First-principles data

## SrCaCoO4 (space group P-1)
r2SCAN+U results
formation energy: -2.24 eV/atom

## Ir(111)/Al$_{2}$O$_{3}$(01$\bar{1}$2) (corundum structure)
r2SCAN+rVV10 results
spacing: 2.13 Å

## BaTi5O11 (space group P21/c), neutral Ba vacancy, Ba-rich
r2SCAN results
change of net moment: 0.0 μB

## Mg2Ge2As3P (space group C2)
r2SCAN results
density: 3.899 g/cm³
mean distance to the nearest neighbour: 2.427 Å
lattice constant a: 12.42 Å
lattice constant b: 5.927 Å
lattice constant c: 5.885 Å
β of the conventional cell: 117.8 °

## Bi$_{3}$O$_{10}$P$_{2}$ (space group #2)
HSE06 results
computed gap of one spin: 5.01 eV

## Al$_{4}$SiO$_{8}$ (space group #12), O$_{\mathrm{i}}$, under the most favorable growth conditions for the defect
r2SCAN with HSE06 band edges results
formation energy with Fermi level at valence band top (charge +2): 3.26 eV
formation energy with Fermi level at valence band top (charge +1): 2.30 eV
formation energy with Fermi level at valence band top (charge 0): 3.43 eV
formation energy with Fermi level at valence band top (charge -1): 6.05 eV
formation energy with Fermi level at valence band top (charge -2): 8.34 eV

## ZnCdSr$_{2}$O$_{2}$S$_{2}$ (space group #156)
LDA+U results
computed band gap: 2.17 eV

## CaCl2-type PtO$_{2}$, -4.5% uniaxial deformation along [001]
LDA results
computed smallest direct gap: 0.745 eV

## C$_{28}$H$_{22}$Ag$_{2}$Cl$_{2}$O$_{8}$ (space group #2)
r2SCAN+rVV10 results
electron effective mass: 7.60 m_e

## monoclinic Cu$_{2}$SiS$_{3}$ (space group #9), self-trapped electron
r2SCAN results
trapping energy: 0.06 eV
level below conduction band: 0.70 eV
distortion energy: 0.64 eV

## ScCuF$_{5}$ (space group #15)
r2SCAN results
energy above hull: 33 meV/atom
cohesive energy: 4.94 eV/atom
density: 3.76 g/cm³

## BiScB$_{2}$O$_{6}$ (space group #148), (11$\bar{2}$0) face
r2SCAN+rVV10 results
surface energy: 0.97 J/m2